Simulation summary

antifluorite Mg2Ge (Fm-3m) by DFT-HSE06 -> net magnetic moment μ 0.00 Bohr magnetons per atom
KLiTe (P4/nmm, no. 129) by r²SCAN+rVV10 -> ratio of bulk modulus to shear modulus 1.70, vl 3.50 km s⁻¹, transverse elastic wave velocity vt 2.01 km s⁻¹, Debye-averaged speed of sound 2.23 km s⁻¹, T_Debye 215 K, glass limit of κ_lat 0.44 W/m·K
orthorhombic PdGe(101) on cubic PbS(111) by r²SCAN+rVV10 (remark: this method failed a lab check: work of separation) -> ideal work of separation (W_sep) 0.621 J m-2
Sr4Sb2O (I4mm, no. 107), +2.4% biaxial strain in the (001) plane, other dimensions held by TM (remark: doubtful) -> energy relative to the unstrained structure 11.63 meV per atom, mean in-plane stress (negative in compression) 2.458 GPa
NaPt3O4 (Pm-3n) by r²SCAN + SOC (remark: The undoped crystal's own electrons and holes change the coefficient by 10 μV/K or more up to 10²¹ per cm³ at 300 K, up to 10²¹ at 600 K and up to 10²¹ at 900 K, and the second set's often at heavier doping and lower temperature too. Those values hang on the overlap, and on giving electrons and holes the same relaxation time. r2SCAN can close a real gap) -> intrinsic thermopower at 300 K with a scattering rate proportional to the density of states 12 μV K⁻¹, intrinsic thermopower at 600 K with a scattering rate proportional to the density of states 23 μV K⁻¹, intrinsic thermopower at 900 K with a scattering rate proportional to the density of states 26 μV K⁻¹
LiCl·H2O (Cmcm), holes by r²SCAN + SOC -> absolute Seebeck coefficient S(T = 300 K) at doping level N = 1e+18 cm⁻³ 731 μV K⁻¹, absolute Seebeck coefficient S(T = 300 K) at doping level N = 1e+19 cm⁻³ 534 μV K⁻¹, absolute Seebeck coefficient S(T = 300 K) at doping level N = 1e+20 cm⁻³ 340 μV K⁻¹, absolute Seebeck coefficient S(T = 300 K) at doping level N = 1e+21 cm⁻³ 168 μV K⁻¹
CdTe(110)/TaSi2 interface by DFT-r2SCAN -> areal energy density of the interface 1.55 J m-2
Ag4OF2 (I4/mmm, no. 139) by DFT-r2SCAN -> resistivity × MFP, worst axis 247 ×10⁻¹⁶ Ω m²
La6RuRhIr2 (R3, no. 146) by DFT-r2SCAN -> number of 5d electrons per lanthanum atom in filled states 2.1, occupied La 5d band center relative to the Fermi level -2.09 eV, number of 4f electrons per lanthanum atom in filled states 0.2, occupied La 4f band center relative to the Fermi level -1.95 eV, number of 4d electrons per ruthenium atom in filled states 7.5, occupied Ru 4d band center relative to the Fermi level -1.73 eV
Mg2TiIn4 (Cmmm, no. 65) by DFT-r2SCAN -> volume 22.0 Å³/atom
Cu2CdPbTe4 (I-42m) by HSEsol -> calculated band gap 0.00 eV
K2CaP2O6 (C2/m) by DFT-r2SCAN -> formation energy from the elements -2.66 eV per atom
Sc4CoNi3 (P4/mmm, no. 123) by DFT-HSE06 (remark: doubtful: it includes the strain energy of another functional's geometry) -> formation energy from the elements -0.52 eV per atom
CuAlTeSe (Cc, no. 9) by DFT-HSE06 -> calculated smallest valence-to-conduction band separation at the same k-point 2.17 eV
Rb3Li2HgF9 (P-3m1) by DFT-HSE06 -> calculated band gap 1.48 eV
ZnGa11 (P6/mmm, no. 191) by DFT-r2SCAN -> volumetric mass density 6.45 g/cc